Task: estimate the rev-vdW-DF2 result for NbAl in I41/amd.
Answer: unit cell volume 135.8 Å³, number of formula units Z 4 and volume per atom 16.97 Å³

Q: What does r2SCAN meta-GGA give for MgZn2-type ScFe2?
A: The cell volume V is 175.3 Å³ and the number of formula units Z is 4.